DFT-PBEsol run on HfZrMo₄O₁₆ (hafnium zirconium molybdenum oxide) (C2, monoclinic), +1% (001) biaxial strain, out-of-plane dimension fixed finished: conduction-band effective mass = 1.61 m_0
r2SCAN+rVV10 run on HgNpCl₅ (mercury neptunium chloride) (P1̄, triclinic) finished: conduction-band effective mass = 16.00 m_0
DFT-PBEsol run on Bi₄Ca₄O₈IBr₃ (Cm, monoclinic), -1.5% (010) biaxial strain, out-of-plane dimension fixed finished: conduction-band effective mass = 0.62 m_0
LAK run on PbCdF₄ (lead cadmium fluoride) (C2/m, monoclinic), using the PbCuF₄ cell parameters finished: conduction-band effective mass = 0.54 m_0
r2SCAN+rVV10 run on Fr₂RuCl₆ (francium ruthenium chloride) (Fm3̄m, cubic) finished: conduction-band effective mass = 14.00 m_0
DFT-HSE06 run on PbGa2Se2Te2 (Cccm) finished: conduction-band effective mass = 0.26 m_0
DFT-r2SCAN run on Hf₂N₂Se (P3̄m1, trigonal) finished: conduction-band effective mass = 0.43 m_0
DFT-r2SCAN run on Cs2Ba2(CO3)3 (I213) finished: conduction-band effective mass = 1.50 m_0
mBJ run on Pb₂AlTaO₆ (lead aluminum tantalum oxide) (Fm3̄m, cubic) finished: conduction-band effective mass = 0.32 m_0
DFT-r2SCAN run on AgHg₂GaS₄ (silver mercury gallium sulfide) (I4̄2m, tetragonal) finished: conduction-band effective mass = 0.10 m_0
r2SCAN+rVV10 run on C16H10O10Zn2 (P-1) finished: conduction-band effective mass = 8.50 m_0
DFT-r2SCAN run on Cs₂NaInH₆ (cesium sodium indium hydride) (Fm3̄m, cubic) finished: conduction-band effective mass = 0.37 m_0
DFT-HSE06 run on alpha-MoNiO₄ (remark: doubtful) finished: conduction-band effective mass = 1.57 m_0
r2SCAN+U run on MnV₅O₁₂ (manganese vanadium oxide) (C2, monoclinic) finished: conduction-band effective mass = 5.30 m_0
DFT (LDA) run on PdTl₂Br₆ (palladium thallium bromide) (Fm3̄m, cubic) (remark: doubtful: the gap is so narrow that the bands may be inverted) finished: conduction-band effective mass = 0.33 m_0
rVV10 run on C₆H₈N₁₀O₁₀ (P1̄, triclinic), 6 GPa finished: conduction-band effective mass = 4.75 m_0
rVV10 run on NbSeSH (P3m1, trigonal), superlattice with 3/3 periodicity finished: conduction-band effective mass = 0.93 m_0
rev-vdW-DF2 run on WSe₂ (tungsten selenide) (P6̄m2, hexagonal), 1 GPa finished: conduction-band effective mass = 0.48 m_0
r2SCAN+rVV10 run on LiTbTe2 (P-3m1) finished: conduction-band effective mass = 0.49 m_0
r2SCAN+rVV10 run on Cs3BS3 (P21/c) finished: conduction-band effective mass = 2.00 m_0
TASK run on NaAsSe₂ (R3m, rhombohedral) finished: conduction-band effective mass = 0.20 m_0
r2SCAN+rVV10 run on Ba₂GeO₂Te₂ (P2₁/m, monoclinic) finished: conduction-band effective mass = 0.28 m_0
DFT-PBEsol run on Cd₂ZnBe₃S₄Se₂ (P1, triclinic) finished: conduction-band effective mass = 0.25 m_0
r2SCAN+rVV10 run on C10H16Li4N2O10 (P-1) finished: conduction-band effective mass = 9.60 m_0
DFT-r2SCAN run on Rb₃CuSi₄ (rubidium copper silicide) (Pmmn, orthorhombic) finished: conduction-band effective mass = 0.54 m_0
r2SCAN+rVV10 run on Hg₃(SO₄)₂(OH)₂·H₂O (C2/c, monoclinic) finished: conduction-band effective mass = 0.52 m_0
DFT-r2SCAN run on Al₂ZnSiO₆ (C2/c, monoclinic) finished: conduction-band effective mass = 0.54 m_0
WC run on delafossite AgAlO2 (R-3m) finished: conduction-band effective mass = 0.48 m_0
HSE06+D3(BJ) run on MnS₂O₆F₂ (P3̄, trigonal), 2D slab, 1 monolayer finished: conduction-band effective mass = 0.63 m_0
r2SCAN+U run on CeTi₂O₅ (cerium titanium oxide) (P1̄, triclinic) finished: conduction-band effective mass = 4.30 m_0
DFT-r2SCAN run on HfZnCuLiS₄ (P222, orthorhombic), +2% uniaxial strain parallel to [010] finished: conduction-band effective mass = 0.53 m_0
BEEF-vdW run on Li-Nb-Ru-Pb compound LiNbRuPb (F4̄3m, cubic) finished: conduction-band effective mass = 0.41 m_0